Calculated properties

Formula	Symmetry	Case	Functional	Remark	Result
monoclinic Sr₂GaSi₂ (strontium gallium silicide)	C2/m	-	DFT (r2SCAN)	-	intensity reflection coefficient at 450 nm 41 %; intensity reflection coefficient at 550 nm 40 %; intensity reflection coefficient at 633 nm 37 %; intensity reflection coefficient at 650 nm 36 %
rhombohedral BiCsSeTe	R3m	-	PET-MAD-S 1.6 (machine-learned potential)	-	softest optical mode frequency at q = 0 (negative if unstable) 39.67 1/cm; Tr(κL)/3 at 300 K 0.948 W/mK; κL (⊥ c, 300 K) 0.959 W/mK; κL along the c axis at 300 K 0.927 W/mK; average lattice thermal conductivity of the isotopically pure crystal at 300 K 0.949 W/mK
WMoTe2S2	P-6m2	at 300 K	r²SCAN+rVV10	-	force from third-order IFCs as % of that from second-order IFCs at classical thermal displacements 13; percentage share of four-phonon interactions in the scattering of heat-conducting phonons 5; percentage contribution of tunneling to thermal conductivity 0.00
tetragonal Zn₄O₃S	I-42m	-	r²SCAN + spin-orbit coupling	-	a-axis Seebeck coefficient αa (undoped, T = 900 K) -524 uV/K; undoped c-axis Seebeck coefficient at 900 K -576 uV/K
rhombohedral AsI₃ (arsenic triiodide)	R-3	calculated at 300 K	r²SCAN+rVV10	-	median MFP of heat-carrying phonons 7.9 nm; median group velocity vg of the heat carriers 1.2 km s⁻¹; median τph (heat carriers) 6.8 ps
BaB2Se4	Cc	Si on B's site, site 4a at 0.08 0.48 0.91, in the growth that favours it most	r²SCAN+rVV10 with HSE06 band edges	-	E_f(q = +1, EF = E_VBM) 0.17 eV
Sc2RuSi2	C2/m	(010) surface, ending in Sc2RuSi2 over Sc2RuSi2	DFT (r2SCAN)	-	E_surf 2.15 J/m^2
tetragonal Ti₂VPdN (titanium vanadium palladium nitride)	P4/mmm	-	DFT (r2SCAN)	-	Drude plasma frequency 2.61 eV; r.m.s. Fermi speed 3.18 ×10⁵ m/s; product of resistivity and mean free path 27.1 ×10⁻¹⁶ Ω m²; smallest principal plasma frequency 1.64 eV; maximum plasma energy ħω_p 2.98 eV; figure of merit ρλ along the optimal transport axis 22.1 ×10⁻¹⁶ Ω m²
Rb2Na2ThTe4	C2/m	-	r²SCAN+rVV10	-	energy separation between the two highest valence bands 0.05 eV
monoclinic Ge₂Bi₂Se₅ (010)	Cm	8.6 Å thick layer	r²SCAN+rVV10	-	surface ionization potential (IP) 4.78 eV
Na₂Se(110) [Fm-3m]/AgSbF₆(110) [Ia-3] heterostructure	-	-	r²SCAN+rVV10 with HSE06 band edges	-	valence band lineup (Na₂Se measured from AgSbF₆) 2.09 eV; conduction band lineup (Na₂Se measured from AgSbF₆) 1.70 eV
Mg2Ge3O8	P63mc	-	DFT (r2SCAN)	-	mass density 4.91 g/cm3; energy above the lowest-energy combination of other phases 55 meV per atom; cohesive energy 5.08 eV/atom
AgNb(PO4)2	C2/m	self-trapped electron	DFT (r2SCAN)	-	self-trapping energy 0.43 eV; level position below the CBM 1.26 eV; structural distortion energy ΔE_dist 0.83 eV; hopping energy barrier E_hop 0.22 eV
YAsS3	Ama2	-	r²SCAN+rVV10	-	mh* (∥ b) 0.48 m_0; c-axis hole effective mass 0.56 m_0; mh* (∥ a) 1.0 m_0
Zr2Cu7	C2/m	-	DFT (r2SCAN)	-	ε2 at 3 eV excluding the intraband (Drude) term 13; ε2 at 5 eV excluding the intraband (Drude) term 8.0
triclinic MgMn₄O₈ (magnesium manganese oxide)	P-1	-	hybrid DFT (HSE06)	-	calculated direct band gap 2.68 eV
Na4SiO4	P-1	at 300 K	DFT (r2SCAN)	-	lattice thermal conductivity along the a axis 3.0 W/mK; phonon thermal conductivity along b 2.8 W/mK; phonon thermal conductivity parallel to c 2.9 W/mK
rhombohedral Zr₃N₂ (zirconium nitride)	R-3m	-	DFT (r2SCAN)	-	bandwidth of hyperbolic dispersion 0.00 eV; absorptive part ε2 of the interband dielectric function averaged from 800 to 2500 nm 39
tetragonal La₂Ni₅C₃ (lanthanum nickel carbide)	P4/mbm	-	r²SCAN + spin-orbit coupling	The undoped crystal's own electrons and holes change the coefficient by 10 μV/K or more up to 10²¹ per cm³ at 300 K, up to 10²¹ at 600 K and up to 10²¹ at 900 K, and the second set's often at heavier doping and lower temperature too. Those values hang on the overlap, and on giving electrons and holes the same relaxation time. r2SCAN can close a real gap	Seebeck coefficient at zero doping and 300 K with 1/τ(E) ∝ DOS(E) 15 uV/K; Seebeck coefficient at zero doping and 600 K with 1/τ(E) ∝ DOS(E) 8 uV/K; Seebeck coefficient at zero doping and 900 K with 1/τ(E) ∝ DOS(E) -14 uV/K
orthorhombic Ta-Ir-Pd compound TaIrPd₂	Amm2	-	DFT (r2SCAN)	-	real part of the dielectric constant at a wavelength of 633 nm 16; imaginary relative permittivity (2nk) at 633 nm 32
orthorhombic Ge₂ON₂	Cmc2₁	substitutional Sb on the Ge site (SbGe)	r²SCAN with HSE06 band edges	-	number of unpaired electrons in the +1 charge state 0.00; number of unpaired electrons in the 0 charge state 1; number of unpaired electrons in the -1 charge state 0.00
Si3H10Cl2N2O4	P-1	-	rVV10	-	volume per atom 12.1 Å^3/atom
Pd7Sn	Fm-3m	-	MACE-MPA-0 (machine-learned potential)	-	incompressibility 144 GPa
tetragonal Zr-Pd-Sn compound Zr₂Pd₉Sn	P4/mmm	-	DFT (r2SCAN)	-	mean net atomic charge of Zr from Bader analysis 1.81 e; mean net atomic charge of Pd from Bader analysis -0.49 e; mean net atomic charge of Sn from Bader analysis 0.81 e
monoclinic FeGeS	P2₁/c	free holes	r²SCAN + spin-orbit coupling	The undoped crystal's own electrons and holes change the coefficient by 10 μV/K or more up to 10¹⁹ per cm³ at 600 K and up to 10²⁰ at 900 K, and the second set's often at heavier doping and lower temperature too. Those values, of which some even have their sign reversed, hang on the gap, and on giving electrons and holes the same relaxation time. r2SCAN usually makes a gap too narrow	thermoelectric power (TEP) at 300 K with doping of 1e+18 per cubic centimetre 754 uV/K; thermoelectric power (TEP) at 300 K with doping of 1e+19 per cubic centimetre 556 uV/K; thermoelectric power (TEP) at 300 K with doping of 1e+20 per cubic centimetre 359 uV/K; thermoelectric power (TEP) at 300 K with doping of 1e+21 per cubic centimetre 172 uV/K
Sb₂S₃(100) [Pnma]/ZrGeTe₄(010) [Cmc2₁] heterostructure	-	-	r²SCAN+rVV10 with HSE06 band edges	-	valence band lineup (Sb₂S₃ measured from ZrGeTe₄) -0.869 eV; conduction band lineup (Sb₂S₃ measured from ZrGeTe₄) 0.278 eV
AlOCl/InSe vdW heterojunction	-	-	HSE06 with r²SCAN's spin-orbit shift	-	calculated bandgap of InSe 2.39 eV; calculated bandgap of AlOCl 7.51 eV
tetragonal BaAg₄As₃ (barium silver arsenide)	P4/mmm	-	DFT (r2SCAN)	-	ε2 at 0.5 eV excluding the intraband (Drude) term 25; ε2 at 0.75 eV excluding the intraband (Drude) term 7.4; ε2 at 1 eV excluding the intraband (Drude) term 9.3; ε2 at 1.25 eV excluding the intraband (Drude) term 12; ε2 at 1.5 eV excluding the intraband (Drude) term 11; ε2 at 2 eV excluding the intraband (Drude) term 8.0
triclinic C₁₆H₂₀Cl₂CuN₄O₁₀	P-1	-	r²SCAN+rVV10	-	modulus of rigidity 9.0 GPa; tensile modulus 23.1 GPa; negative ratio of transverse to axial strain 0.28; mass density 1.90 g/cm3; bulk modulus 16.8 GPa; universal anisotropy index A^U 1.0
rhombohedral GaCdSbS	R3m	-	r²SCAN and r²SCAN+rVV10	-	electronic dielectric constant 9.21; lattice contribution to the static dielectric constant 2.97; refractive index (RI) 3.04; birefringence Δn 0.242; reflectance in the transparent region below the gap 0.254; optical polarizability 18.7 Å³ per formula unit
monoclinic Mg(SCN)₂·4H₂O	P2₁/c	-	r²SCAN+rVV10 shifted to the HSE06 gap	-	RI (long-wavelength limit) 1.68; electronic dielectric constant 2.81; 589 nm refractive index 1.71; Δn (long-wavelength limit) 0.276; birefringence at 589 nm 0.304; Abbe no. 30
Hf2AgC	Cmcm	-	DFT (r2SCAN)	-	mean net atomic charge of Hf from Bader analysis 1.64 e; mean net atomic charge of Ag from Bader analysis -1.01 e; mean net atomic charge of C from Bader analysis -2.26 e